DFT results

rhombohedral Ga<sub>4</sub>N<sub>3</sub>P (space group R3m, rhombohedral) by WC => conventional cell volume (hexagonal axes) 320.7 Å³, number of atoms in the cell 24, volume per atom 13.36 Å³
monoclinic Sc<sub>6</sub>HfZrO<sub>2</sub> (space group Cm, monoclinic) by optPBE-vdW => conventional cell volume (20 atoms) 381.7 Å³
PbF2 (space group Fm-3m) by PBEsol => conventional cell volume (12 atoms) 204.6 Å³, volume per atom 17.05 Å³
orthorhombic VPd<sub>2</sub> (space group Immm, orthorhombic) by vdW-DF3-opt2 => conventional cell volume (Z = 2) 84.82 Å³
monoclinic LiCu<sub>3</sub>S<sub>2</sub> (space group C2/m, monoclinic) by r2SCAN+rVV10 => conventional cell volume 367.4 Å³, number of formula units Z 4
orthorhombic HfPt<sub>7</sub> (space group Fmmm, orthorhombic) by PET-MAD-S 1.6 (machine-learned potential) => conventional cell volume (32 atoms) 503.9 Å³
tetragonal CeFeSi (space group P4/nmm, tetragonal) by PBEsol => conventional cell volume (6 atoms) 104.7 Å³
rhombohedral AlF<sub>3</sub> by PBE => conventional cell volume (hexagonal axes) 282.7 Å³, number of atoms in the cell 24
ZnCo(SeO3)2 (space group P21/c) by r2SCAN+U => conventional cell volume (Z = 2) 228.4 Å³
ε-FeSi (space group P213) by RPBE => conventional cell volume 89.60 Å³, number of formula units Z 4
orthorhombic K<sub>2</sub>AgSb (space group Cmcm, orthorhombic) by LAK => conventional cell volume (16 atoms) 568.2 Å³
cubic LiNi<sub>2</sub>Si (space group Fm-3m, cubic) by r2SCAN => conventional cell volume 165.0 Å³, number of atoms in the cell 16
BaCu3Ga5 (space group P21/m) by r2SCAN => conventional cell volume (Z = 8) 1269 Å³
Dy3NTe3 (space group P21/c) by r2SCAN+rVV10 => conventional cell volume 782.9 Å³, number of atoms in the cell 28
tetragonal Pb<sub>2</sub>ScVO<sub>6</sub> (space group P4/mmm, tetragonal) by PET-OMat-S (machine-learned potential) => conventional cell volume (10 atoms) 130.1 Å³, volume per atom 13.01 Å³
monoclinic CdHg<sub>5</sub>S<sub>2</sub>Se<sub>2</sub>Te<sub>2</sub> (space group C2, monoclinic) by Stillinger-Weber (force field) => conventional cell volume (24 atoms) 688.9 Å³, volume per atom 28.71 Å³